DFT results

r2SCAN predicts that scheelite-type NaTcO4 [#88] has a unit-cell volume of 328.1 Å³, a number of atoms in the cell of 24 and a volume per atom of 13.67 Å³.
r2SCAN gives Hf3TiFe4 [#123] a unit-cell volume of 116.9 Å³ and a number of formula units Z of 1.
r2SCAN+U+rVV10 predicts that CsMnInI4 [#11] has a unit-cell volume (14 atoms) of 602.1 Å³ and a volume per atom of 43.01 Å³.
PET-OMat-S (machine-learned potential) gives GaAl4As3Sb2 [R3m] a unit-cell volume (hexagonal axes, 30 atoms) of 787.1 Å³.
r2SCAN predicts that Ta8Al [#148] has a unit-cell volume (hexagonal axes) of 481.7 Å³ and a number of atoms in the cell of 27.
r2SCAN gives KNaAg2O4 [#59] a unit-cell volume of 260.6 Å³ and a number of formula units Z of 2.
r2SCAN predicts that Rh3Co4 [#160] (remark: doubtful) has a unit-cell volume (hexagonal axes) of 260.5 Å³ and a number of formula units Z of 3.
PET-OMAD-S (machine-learned potential) gives Al3PAsSb [#156] a unit-cell volume of 143.5 Å³ and a number of formula units Z of 1.
MACE-MPA-0 (machine-learned potential) gives ordered Si2.5Ge0.5P4 [#166] a unit-cell volume (hexagonal axes) of 740.9 Å³, a number of atoms in the cell of 42 and a volume per atom of 17.64 Å³.
LDA gives VRuCo2 [#123] a unit-cell volume (4 atoms) of 44.51 Å³ and a volume per atom of 11.13 Å³.
OFR2 predicts that AgGaSe2 [#84] has a unit-cell volume (8 atoms) of 237.1 Å³.
BLYP predicts that BiIn3O6 [#146] has a unit-cell volume (hexagonal axes, 30 atoms) of 449.0 Å³.